| Crystal | Symmetry | System | Functional | Surface ionization potential [eV] |
|---|---|---|---|---|
| La2CF2 | P-3m1, no. 164 | (0001) slab, terminated by F over La, from the bulk band edges | DFT-HSE06 | 3.82 |